First-principles data

Sc2B3N5 in Imm2; MACE-MPA-0 (machine-learned potential); min. optical phonon freq. at Γ (imag. as negative): 160.1 cm-1
Zn5CdSe2Te4 in P3m1; r2SCAN; min. optical phonon freq. at Γ (imag. as negative): 24.36 cm-1; average κ_L at 300 K: 6.550 W/mK; basal-plane (⊥ c) lattice thermal conductivity at T = 300 K: 7.307 W/mK; orientation-averaged phonon thermal conductivity at 300 K for isotopically pure material: 6.743 W/mK
MnCr3Hf2 in R-3m, +2.4% uniaxial strain along [11-20]; PBEsol; min. optical phonon freq. at Γ (imag. as negative): 154.8 cm-1
C15 Co2Nb, +2% uniaxial strain along [111]; SevenNet-0 (machine-learned potential); min. optical phonon freq. at Γ (imag. as negative): 47.51 cm-1
Fe5Hf in F-43m, at 2.5 GPa; r2SCAN; min. optical phonon freq. at Γ (imag. as negative): 167.0 cm-1
YMgZnAl in F-43m, at 1.5 GPa; PBEsol; min. optical phonon freq. at Γ (imag. as negative): 140.6 cm-1
L12-ordered CuAu3, -4.5% uniaxial strain along [111], other dimensions held; r2SCAN; min. optical phonon freq. at Γ (imag. as negative): 83.91 cm-1
3R-tantalum disulphide in R3m, -1% biaxial strain in the (0001) plane; r²SCAN+D3(BJ); min. optical phonon freq. at Γ (imag. as negative): 237.0 cm-1
KNbO3 in Amm2, +2.25% shear strain between [001] and [100]; r²SCAN+D3(BJ)-ATM; min. optical phonon freq. at Γ (imag. as negative): 141.0 cm-1; average high-frequency dielectric constant: 4.906; orientationally averaged refractive index in the long-wavelength limit: 2.215 [lab value: unstrained KNbO3 (Amm2): electronic permittivity = 4.5 (single crystal, at 1060 nm, square of refractive index at 1.06 um), refractive index = 2.3]
SnHgCu2STe2Se in Cm; r2SCAN; min. optical phonon freq. at Γ (imag. as negative): 31.14 cm-1
Ga4Ti2La in I4/mmm; PET-OMat-S (machine-learned potential); min. optical phonon freq. at Γ (imag. as negative): 100.7 cm-1
Ga2ZnIr2Co2Ni in P4mm; MACE-MPA-0 (machine-learned potential); min. optical phonon freq. at Γ (imag. as negative): 51.12 cm-1
RbHgScF6 in P312, +2.4% uniaxial strain along [11-20]; r2SCAN; min. optical phonon freq. at Γ (imag. as negative): 43.17 cm-1; average high-frequency dielectric constant: 2.146; orientationally averaged refractive index in the long-wavelength limit: 1.465
SnCuY in P4/nmm; PET-OMat-S (machine-learned potential); min. optical phonon freq. at Γ (imag. as negative): 69.93 cm-1
ordered Zn0.5Hg0.5S in Pmn2_1, +1.5% biaxial strain in the (001) plane; HSE06; min. optical phonon freq. at Γ (imag. as negative): 22.46 cm-1
Zr3AlP in Cmcm; PET-MAD-S 1.6 (machine-learned potential); min. optical phonon freq. at Γ (imag. as negative): 93.49 cm-1
SnGaAuS4 in I-4; PET-OMAD-S (machine-learned potential); min. optical phonon freq. at Γ (imag. as negative): 34.46 cm-1
Sc3Se2O2 in C2/m; SevenNet-l3i5 (machine-learned potential); min. optical phonon freq. at Γ (imag. as negative): -83.32 cm-1
ScYSi in P4/nmm; HSEsol; min. optical phonon freq. at Γ (imag. as negative): 122.0 cm-1
Al3InP3Sb in P3m1; HSE06; min. optical phonon freq. at Γ (imag. as negative): 51.25 cm-1
Pt3Ti2Mg in P4/mmm; EAM (force field) (remark: doubtful: it relaxed to a cell whose proportions differ from the given one's by over 8%); min. optical phonon freq. at Γ (imag. as negative): 42.34 cm-1
SnCrO2 in P6_3/mmc, +1.5% biaxial strain in the (11-20) plane, other dimensions held; r2SCAN; min. optical phonon freq. at Γ (imag. as negative): 43.50 cm-1
BiLuO4 in C2/c, on the lattice of ScBiO4; SevenNet-l3i5 (machine-learned potential); min. optical phonon freq. at Γ (imag. as negative): 72.40 cm-1
W2RhAg in I4/mmm; PBEsol; min. optical phonon freq. at Γ (imag. as negative): 119.2 cm-1; e-ph resistivity at 300 K (I ∥ ab): 36.07 micro-ohm cm; c-axis ρ_e-ph at 300 K: 53.86 micro-ohm cm; electron-phonon mass enhancement parameter λ: 1.024; electron MFP at 300 K: 2.896 nm
Mg3Hg4Se2Te5 in R3m; PBEsol; min. optical phonon freq. at Γ (imag. as negative): 13.21 cm-1
ZnPdYGe2 in I-4m2; MACE-MPA-0 (machine-learned potential); min. optical phonon freq. at Γ (imag. as negative): 38.02 cm-1
MoWZr in I4mm; MACE-MPA-0 (machine-learned potential); min. optical phonon freq. at Γ (imag. as negative): 129.3 cm-1
Te in R-3, at 1 GPa; r2SCAN; min. optical phonon freq. at Γ (imag. as negative): 64.83 cm-1
Zr2RuHg in P4/mmm, on the lattice of Zr2RuZn; PET-MAD-S 1.6 (machine-learned potential); min. optical phonon freq. at Γ (imag. as negative): 98.73 cm-1
ZnRb2F6 in Fm-3m, on the lattice of Rb2HgF6; PBEsol; min. optical phonon freq. at Γ (imag. as negative): 56.80 cm-1
AuCuGa2O4 in P-6m2, at 16 GPa; PBEsol; min. optical phonon freq. at Γ (imag. as negative): 37.28 cm-1
TaHf5 in P-62m; PET-OMat-S (machine-learned potential); min. optical phonon freq. at Γ (imag. as negative): 61.56 cm-1